- Rb2BiNpTe4 in P2/m, 237Np Mössbauer spectroscopy: r²SCAN+rVV10 neptunium isomer shift referenced to NpAl2 24 mm/s